Computed values

Formula & Symmetry & System & Functional & Remark & Result & observed \\
\hline
Nb2 S1 Se3 & #187 & - & r2SCAN+rVV10 & - & magnetic moment per atom 0.29 μB per atom & - \\
Ir1 Zn2 Zr1 & #59 & - & r2SCAN & - & worst-axis resistivity scaling figure of merit ρ0 × λ 15.9 ×10⁻¹⁶ Ω m² & - \\
Cd1 Pb1 Te2 & #38 & - & r2SCAN+rVV10 & - & electronic DOS in a window of about ±0.2 eV centered on the Fermi energy 0.127 states/eV per atom & - \\
Ag2 Cu1 Na1 Te2 & #12 & - & r2SCAN & - & minimum site-exchange energy of two unlike atoms -0.20 eV & - \\
Na2 O12 Te4 W1 & #15 & - & r2SCAN & - & 2p orbital population per O atom (occupied states) 5.0; VBM-referenced center of mass of the occupied O 2p partial DOS -2.73 eV & - \\
In3 Na3 O8 Tc1 & #166 & - & r2SCAN & - & cell volume per atom 13.0 Å³ per atom & - \\
Co1 Ni1 Se4 & #10 & - & r2SCAN+rVV10 & - & interband ε2 at 3 eV 12; interband ε2 at 5 eV 5.9 & - \\
Cu1 I1 O6 Sr1 & #149 & - & HSE06 & - & ΔHf -1.03 eV per atom & - \\
S4 Sr1 Y2 & #63 & Li_Sr center, under the most favorable growth conditions for the defect & r2SCAN+rVV10 with HSE06 band edges & - & defect formation energy at the valence band maximum (q = +1) 0.35 eV; defect formation energy at the valence band maximum (q = -1) 1.98 eV & - \\
C7H14N4O3 & #2 & - & r2SCAN+rVV10 shifted to the HSE06 gap & - & refractive index in the long-wavelength limit 1.68; high-frequency relative permittivity 2.84; RI at 589 nm 1.71; long-wavelength Δn 0.300; 589 nm birefringence 0.325; Vd 30 & - \\
CeHf7O16 & P1 & - & r2SCAN & - & shear modulus of elasticity 105 GPa; elastic modulus (E) 270 GPa & - \\
spinel cadmium indium selenide & #227 & - & HSE06 & - & calculated E_gap 1.14 eV & CdIn2Se4 (α, P-42m): band gap 1.55 eV (indirect, photoconductivity) \\
(30-1)-oriented As3 Mg2 P1 Si2 surface & #5 & top layer As, then Mg2Si2AsP, from the bulk band edges & HSE06 & - & VBM depth below vacuum 5.72 eV & - \\
osmium sesquisilicide & #60 & Al_Si center, Wyckoff position 8d at (0.18, 0.06, 0.59) & HSE06 & - & ε(0/-) − Ev 0.00 eV; Ec − ε(0/-) 1.42 eV & - \\
La2 Pd3 Sn1 Zn4 & #115 & - & r2SCAN & - & mean atoms-in-molecules (AIM) charge on La 1.58 e; mean atoms-in-molecules (AIM) charge on Pd -0.97 e; mean atoms-in-molecules (AIM) charge on Zn -0.01 e; mean atoms-in-molecules (AIM) charge on Sn -0.20 e & - \\
Sr2BiIn3O8 & R3m & - & HSE06 & - & high-frequency relative permittivity 3.89; index of refraction (n) 1.97; birefringence δ 0.055; reflectivity below the band gap 0.107; electronic polarizability volume 26.2 Å³ per formula unit & - \\
Ag1 Fr2 I6 Sb1 & #225 & - & r2SCAN+rVV10 & - & electron effective mass mn* (density of states) 0.51 m0; Nc at 300 K 9.3e+18 cm⁻³; ΔE to next CB 2.35 eV; hole effective mass 0.32 m0; effective hole mass for density of states calculations 0.94 m0; effective density of states in the valence band at 300 K 2.3e+19 cm⁻³ & - \\
(010)-oriented As6 La1 Y5 surface & #12 & 6.2 Å thick & r2SCAN+SOC & - & electron work function 3.84 eV & - \\
C2 N1 U4 & #166 & - & r2SCAN & - & interband ε2 at 0.5 eV 43; interband ε2 at 0.75 eV 39; interband ε2 at 1 eV 25; interband ε2 at 1.25 eV 20; interband ε2 at 1.5 eV 15; interband ε2 at 2 eV 17 & - \\
amorphous Sb50Ge17Se33 & - & - & r2SCAN+rVV10 & a learned potential made the glass; its conductivities tend to be high & Cahill-Watson-Pohl minimum thermal conductivity at T = 300 K 0.30 W/(m·K); Cahill-Pohl lower limit to the thermal conductivity at high T 0.30 W/(m·K); longitudinal wave velocity 2.52 km s⁻¹; transverse elastic wave velocity 1.38 km s⁻¹ & - \\
disodium sulfide & #194 & - & HSE06 & - & calculated E_gap 2.75 eV & - \\
Ba2 Sn1 Te3 & #164 & - & r2SCAN & - & cell volume per atom 40.2 Å³ per atom & - \\
GeSb4S7 & P21/m & neutral Ge vacancy, Ge-rich & r2SCAN+rVV10 & - & net magnetic moment change Δμ 0.0 μ_B & - \\
O1 Se1 Sr1 Zn1 & #36 & - & r2SCAN & - & high-frequency relative permittivity 4.60; ε0 − ε∞ 5.79; index of refraction (n) 2.15; birefringence δ 0.186; reflectivity below the band gap 0.133; electronic polarizability volume 11.0 Å³ per formula unit & - \\
Ca1 In6 Sc5 & #71 & - & r2SCAN & - & unscreened free-electron (Drude) plasma energy 3.09 eV; minimum unscreened plasma energy over polarizations 2.98 eV; position of the lowest plasmon resonance 12.41 eV; solar energy absorption of an opaque layer 43 %; VLT (10 nm film) 22 %; spectral extent of optical hyperbolicity 0.00 eV & - \\
Mo5 V4 Zr1 & #123 & - & r2SCAN & - & Zr-4d N(EF) per eV per Zr atom 0.67; V-3d N(EF) per eV per V atom 0.72; Mo-4d N(EF) per eV per Mo atom 0.71 & - \\
Fe2 Mg1 O6 S2 Sr4 & #115 & - & r2SCAN & - & E_hull 84 meV atom⁻¹; cohesive energy of the solid 5.15 eV per atom; ρ_calc 4.43 g/cm3 & - \\
Au1 Ba1 Ge2 Si1 Sr1 & #69 & - & r2SCAN & - & mean atoms-in-molecules (AIM) charge on Ba 1.24 e; mean atoms-in-molecules (AIM) charge on Sr 1.44 e; mean atoms-in-molecules (AIM) charge on Au -1.14 e; mean atoms-in-molecules (AIM) charge on Ge -0.65 e; mean atoms-in-molecules (AIM) charge on Si -0.24 e & - \\
monoclinic neodymium orthophosphate & - & - & r2SCAN & - & average frequency weighted by the Nd partial VDOS 138 1/cm; average frequency weighted by the P partial VDOS 648 1/cm; average frequency weighted by the O partial VDOS 507 1/cm & - \\
Ag2 Cu3 & #129 & - & r2SCAN & - & ρ_calc 9.78 g/cm3; ΔE vs. competing phases 47 meV atom⁻¹; cohesive energy of the solid 3.44 eV per atom; N(EF) 0.29 per eV per atom & - \\
H1 Li1 N1 Na1 & #62 & - & r2SCAN shifted to the HSE06 gap & - & refractive index in the long-wavelength limit 1.86; high-frequency relative permittivity 3.44; RI at 589 nm 2.01; long-wavelength Δn 0.235; 589 nm birefringence 0.357; absorption threshold for vertical transitions at α = 1 μm⁻¹ 2.25 eV & - \\
(001)-oriented Co4 Ga1 Se8 surface & #216 & 15.0 Å thick & PET-OMat-S (machine-learned potential) & - & surface energy γ 0.35 J m-2 & - \\